Computed values

compound  symmetry  system  method  phonon thermal conductivity (κph) [W m⁻¹ K⁻¹]  lattice thermal conductivity without isotope scattering [W m⁻¹ K⁻¹]  lattice contribution to the thermal conductivity with 100 nm grains [W m⁻¹ K⁻¹]  lattice heat diffusivity [mm²/s]  CV/V [MJ/(m³ K)]  specific-heat-weighted anharmonic phonon linewidth in percent of frequency
LiCdBO3  P-1  at 600 K  r²SCAN  2.9  3.0  2.1  0.88  3.27  6.0